First-principles data

Calculations on TiO₂(100) (P4₂/mnm) on hexagonal SrAgP(10-14), coincidence cell 3 with r2SCAN+rVV10 yield a work of separation W_sep of 0.825 J/m², a shortest nearest-neighbour distance across the interface of 2.30 Å and an interfacial dipole shift of 2.16 eV. Calculations on Im-3m V(100) on Cmcm VB(010) with r2SCAN+rVV10 yield a work of separation W_sep of 7.24 J/m², a shortest nearest-neighbour distance across the interface of 2.30 Å and a work function difference (V minus VB) of -0.133 eV. With r2SCAN+rVV10, we obtain for tetragonal Zr₃GeO₈(001) on cubic K₂PtCl₆(100) a work of separation W_sep of 0.26 J/m², a shortest nearest-neighbour distance across the interface of 2.72 Å and an interfacial dipole shift of 0.92 eV. With r2SCAN+rVV10, we obtain for face-centered cubic Ag(111) on Cu3Au-type HfIr₃(111) a work of separation W_sep of 3.22 J/m², a shortest nearest-neighbour distance across the interface of 2.85 Å and a work function difference (Ag minus HfIr₃) of -0.23 eV. With r2SCAN+rVV10, we obtain for Fd-3m YNi2(110) on Fd-3m Ge(110) (remark: this method failed a lab check: work of separation) a work of separation W_sep of 3.21 J/m². With r2SCAN+rVV10, we obtain for a Pb(001)/SnO(001) stack (remark: this method failed a lab check: a work of adhesion's change between two substrates) a work of separation W_sep of 0.28 J/m², an adhesion work (no more than twice the surface energy of the metal) of 0.28 J/m² and a contact angle θ of 114 deg. Calculations on R-3m PdCoO2(0001) on P63/mmc Ti(0001), fit 3 with r2SCAN+rVV10 yield a work of separation W_sep of 7.15 J/m², a shortest nearest-neighbour distance across the interface of 2.14 Å and a work function difference (PdCoO₂ minus Ti) of 3.22 eV. With r2SCAN+rVV10, we obtain for Pm-3m NdHg(110) on P42/mnm MgF2(110) (remark: this method failed a lab check: work of separation) a work of separation W_sep of 0.82 J/m². Calculations on cubic NaF(100) on cubic AlAs(110) with r2SCAN+rVV10 yield a work of separation W_sep of 0.468 J/m², a shortest nearest-neighbour distance across the interface of 1.79 Å and an interfacial dipole shift of -2.11 eV. With r2SCAN+rVV10, we obtain for cubic TiC(100) on tetragonal AlGaAs₂(100) [zincblende (110)] (remark: this method failed a lab check: work of separation) a work of separation W_sep of 1.10 J/m². Calculations on P4/mbm Mo3B2(201) on Fm-3m Cu(110) with r2SCAN+rVV10 yield a work of separation W_sep of 3.90 J/m², a shortest nearest-neighbour distance across the interface of 1.96 Å and a work function difference (Mo₃B₂ minus Cu) of 0.215 eV. With r2SCAN+rVV10, we obtain for cubic InP(110) on cubic BAs(110) a work of separation W_sep of 1.43 J/m², a shortest nearest-neighbour distance across the interface of 1.95 Å and an interfacial dipole shift of -0.74 eV. Calculations on cubic LiCl(100) on rhombohedral NaInS₂(10-14) with r2SCAN+rVV10 yield a work of separation W_sep of 0.234 J/m², a shortest nearest-neighbour distance across the interface of 2.65 Å and an interfacial dipole shift of -0.330 eV. With r2SCAN+rVV10, we obtain for cubic Li₂Te(110) on cubic CdTe(110) a work of separation W_sep of 0.741 J/m², a shortest nearest-neighbour distance across the interface of 2.78 Å and an interfacial dipole shift of -0.525 eV. With r2SCAN+rVV10, we obtain for CsCl-type TbMg(110) on hexagonal TaSi₂(10-10) a work of separation W_sep of 3.25 J/m², a shortest nearest-neighbour distance across the interface of 2.63 Å and a work function difference (TbMg minus TaSi₂) of -0.84 eV. Calculations on trigonal SnS₂(0001) on trigonal SrZn₂P₂(0001) with r2SCAN+rVV10 yield a work of separation W_sep of 0.329 J/m², a shortest nearest-neighbour distance across the interface of 2.99 Å and an interfacial dipole shift of 0.236 eV. With r2SCAN+rVV10, we obtain for hexagonal TaSi₂(10-10) on tetragonal AgInS₂(110) (remark: this method failed a lab check: work of separation) a work of separation W_sep of 1.73 J/m². With r2SCAN+rVV10, we obtain for tetragonal MoSi₂(001) on tetragonal Rb₂HgO₂(001) (remark: this method failed a lab check: work of separation) a work of separation W_sep of 0.30 J/m². With r2SCAN+rVV10, we obtain for orthorhombic Sr₃GeO(010) on t-HfO₂(001) a work of separation W_sep of 1.34 J/m², a shortest nearest-neighbour distance across the interface of 1.99 Å and an interfacial dipole shift of -1.24 eV. With r2SCAN+rVV10, we obtain for cubic La(100) on cubic BN(110) (remark: this method failed a lab check: work of separation) a work of separation W_sep of 1.72 J/m². Calculations on cubic Fe(110) on cementite-type Cr₃C(010) with r2SCAN+rVV10 yield a work of separation W_sep of 5.98 J/m², a shortest nearest-neighbour distance across the interface of 2.26 Å and a work function difference (Fe minus Cr₃C) of 0.26 eV. Calculations on chalcopyrite CuAlTe₂(001) on tetragonal CdSnP₂(100), coincidence cell 2 with r2SCAN+rVV10 yield an ideal work of separation of 2.14 J/m² and a smallest atom-to-atom distance between the two slabs of 2.22 Å. Calculations on cubic CdSe(110) on tetragonal LuPO₄(100) with r2SCAN+rVV10 yield a work of separation W_sep of 0.719 J/m², a shortest nearest-neighbour distance across the interface of 2.34 Å and an interfacial dipole shift of 0.0196 eV. With r2SCAN+rVV10, we obtain for orthorhombic CaAg(010) on orthorhombic Cu₃Ge(100) a work of separation W_sep of 1.78 J/m², a shortest nearest-neighbour distance across the interface of 2.71 Å and a work function difference (CaAg minus Cu₃Ge) of -2.00 eV. With r2SCAN+rVV10, we obtain for cubic LaH₂(111) on tetragonal Sr₄As₂O(001) (remark: this method failed a lab check: work of separation) a work of separation W_sep of 0.59 J/m². Calculations on P63/mmc Ti3Al(0001) on P63/mmc PtSn(10-10) with r2SCAN+rVV10 yield a work of separation W_sep of 2.85 J/m², a shortest nearest-neighbour distance across the interface of 2.48 Å and a work function difference (Ti₃Al minus PtSn) of -0.14 eV. With r2SCAN+rVV10, we obtain for cubic InSb(110) on cubic AlAs(110) a work of separation W_sep of 0.650 J/m², a shortest nearest-neighbour distance across the interface of 2.67 Å and an interfacial dipole shift of -0.203 eV. With r2SCAN+rVV10, we obtain for orthorhombic Cd₂GeAs₄(001) on rhombohedral SrCeN₂(10-14) a work of separation W_sep of 0.70 J/m², a shortest nearest-neighbour distance across the interface of 1.88 Å and an interfacial dipole shift of 2.48 eV. With r2SCAN+rVV10, we obtain for Cu3Au(111) on B-ended NbB2(0001) (aluminium diboride structure) a work of separation W_sep of 3.04 J/m², an adhesion work (no more than twice the surface energy of the metal) of 3.04 J/m², a contact angle θ of 30 deg and an interfacial distance of 1.88 Å. With r2SCAN+rVV10, we obtain for Fm-3m Al(110) on P21/c LaTaO4(100) (remark: this method failed a lab check: work of separation) a work of separation W_sep of 1.26 J/m². With r2SCAN+rVV10, we obtain for MAX-phase Zr₂InN(0001) on α-Li₃N(11-20) (remark: this method failed a lab check: work of separation) a work of separation W_sep of 2.85 J/m². Calculations on hexagonal Mg(10-10) on monoclinic Ta₂Se₃(10-1) with r2SCAN+rVV10 yield a work of separation W_sep of 0.732 J/m², a shortest nearest-neighbour distance across the interface of 2.56 Å and a work function difference (Mg minus Ta₂Se₃) of -0.966 eV.